First-principles data

compound	symmetry	method	result
Ni3B7O13I	F-43c	r²SCAN+U shifted to the HSE06 gap	onset of direct absorption at 10 per μm 4.01 eV; direct absorption at 589 nm 0.00 per μm; efficiency of an ideal solar cell 0.5 μm thick by direct absorption 0.0 %
cubic KY3F10	-	r²SCAN shifted to the HSE06 gap	onset of direct absorption at 10 per μm 9.73 eV; direct absorption at 589 nm 0.00 per μm; efficiency of an ideal solar cell 0.5 μm thick by direct absorption 0.0 %
RbLiPu2S4	Cmcm	r²SCAN shifted to the HSE06 gap	onset of direct absorption at 10 per μm 1.94 eV; direct absorption at 589 nm 13 per μm
BaPbOsO6	P312	r²SCAN shifted to the HSE06 gap	onset of direct absorption at 10 per μm 1.38 eV; efficiency of an ideal solar cell 0.5 μm thick by direct absorption 27.7 %
CaFe3Si2O8(OH)	Pnma	r²SCAN+U shifted to the HSE06 gap	onset of direct absorption at 10 per μm 1.65 eV; efficiency of an ideal solar cell 0.5 μm thick by direct absorption 18.0 %
Na3AsSe3	P213	r²SCAN+rVV10 shifted to the HSE06 gap	onset of direct absorption at 10 per μm 2.90 eV; direct absorption at 589 nm 0.00 per μm; efficiency of an ideal solar cell 0.5 μm thick by direct absorption 5.9 %
Fr2NaUCl6	Fm-3m	r²SCAN+U shifted to the HSE06 gap	onset of direct absorption at 10 per μm 3.12 eV; direct absorption at 589 nm 0.00 per μm; efficiency of an ideal solar cell 0.5 μm thick by direct absorption 3.8 %
Fr2RbMoF6	Fm-3m	r²SCAN+U shifted to the HSE06 gap	onset of direct absorption at 10 per μm 8.16 eV; direct absorption at 589 nm 0.00 per μm; efficiency of an ideal solar cell 0.5 μm thick by direct absorption 0.0 %
Tl3Co(NO2)6	Fm-3	r²SCAN+U shifted to the HSE06 gap	onset of direct absorption at 10 per μm 3.27 eV; direct absorption at 589 nm 0.00 per μm; efficiency of an ideal solar cell 0.5 μm thick by direct absorption 3.5 %
RuVCl6	P31m	r²SCAN+U+rVV10 shifted to the HSE06 gap	onset of direct absorption at 10 per μm 2.31 eV; efficiency of an ideal solar cell 0.5 μm thick by direct absorption 25.1 %
CrBr2F2	Cmmm	r²SCAN+U+rVV10 shifted to the HSE06 gap	onset of direct absorption at 10 per μm 1.07 eV; efficiency of an ideal solar cell 0.5 μm thick by direct absorption 29.9 %
OsOBrCl	Imm2	r²SCAN+rVV10 shifted to the HSE06 gap	onset of direct absorption at 10 per μm 1.91 eV